Calculated properties

IrRhZnAl in P-43m
functional: HSE06
unit-cell volume (16 atoms): 212.8 Å³

MnFeSb in P6̄2m
functional: GGA-PBEsol
unit-cell volume: 135.0 Å³
number of formula units Z: 3
volume per atom: 15.00 Å³

MgCd₃STe₃ in P3m1
functional: GGA-PBEsol
unit-cell volume: 247.9 Å³
number of atoms in the cell: 8

WMoSiN in Pmm2
functional: GGA-PBEsol
unit-cell volume (Z = 1): 50.43 Å³

WV₂Si₆ in C222
functional: GGA-PBEsol
unit-cell volume: 230.0 Å³
number of formula units Z: 2
volume per atom: 12.78 Å³

cubic cesium tin tribromide
functional: MACE-MPA-0 (machine-learned potential)
unit-cell volume (5 atoms): 203.8 Å³

C₁₆H₃₂O₄ in P1̄
functional: r²SCAN+rVV10
unit-cell volume (Z = 1): 403.5 Å³

Ti₂Cu in I4/mcm
functional: r²SCAN
unit-cell volume (12 atoms): 186.2 Å³